First-principles data

We ran PBEsol on RbKSeS in P3m1 and found that its lowest zone-centre optic mode frequency (negative when imaginary) is 79.02 cm⁻¹, its mean electronic dielectric constant ε<sub>∞</sub> is 3.512, its mean phonon thermal conductivity κ<sub>ph</sub> at a temperature of 300 K is 0.783 W/mK, its 300 K lattice thermal conductivity (LTC) transverse to the c axis is 0.878 W/mK, its κ<sub>ph</sub> ∥ c at 300 K is 0.594 W/mK and its isotopically pure lattice thermal conductivity κ<sub>pure</sub> at 300 K, averaged over x, y and z is 0.786 W/mK.